Calculated properties

NiCoO₂ in R3̄m; LAK; cell volume (hexagonal axes): 119.7 Å³; number of atoms in the cell: 12